Simulation summary

Task: estimate the r²SCAN result for AgPSeTe [R3m].
Answer: volume 27.6 Å³ per atom

Task: estimate the r²SCAN result for SrPtGe [P-6m2].
Answer: volume 24.1 Å³ per atom

Task: estimate the r2SCAN+rVV10 result for Cs2S8U3 [C2/m].
Answer: volume 33.9 Å³ per atom

Q: What does r²SCAN give for AlO13Pb4Sb3 [R3m]?
A: The volume is 13.5 Å³ per atom.

Task: estimate the HSE06+D3 result for CaHgO2 [R-3m].
Answer: volume 16.8 Å³ per atom

Task: estimate the DFT-LDA result for C18Nb13Yb6 [R-3].
Answer: volume 11.7 Å³ per atom

Q: What does r²SCAN give for O2PdRb2 [Immm]?
A: The volume is 18.0 Å³ per atom.

Q: What does r2SCAN+rVV10 give for MgOSn [P4/nmm]?
A: The volume is 19.7 Å³ per atom.

Q: What does HSE give for SrAs2O6 [P63/mcm]?
A: The volume is 12.4 Å³ per atom.

Task: estimate the r2SCAN+rVV10 result for Cl5K2Pr [Pnma].
Answer: volume 27.1 Å³ per atom

Task: estimate the r2SCAN+rVV10 result for OSnSrTe [Pbcm].
Answer: volume 27.6 Å³ per atom

Task: estimate the r²SCAN result for CaLa3Mg2 [P4/mmm].
Answer: volume 34.5 Å³ per atom